| Compound | Symmetry | Method | Drift velocity of electrons at 100 kV/cm [10⁷ cm/s] |
|---|---|---|---|
| Zn2Ge2AsP3 | C2 | ensemble Monte Carlo (on r²SCAN's valleys corrected by HSE06) | 0.72 |
| ordered AlAs₀.₅P₀.₅ | P-4m2 | ensemble Monte Carlo (on r²SCAN's valleys corrected by HSE06) | 1.56 |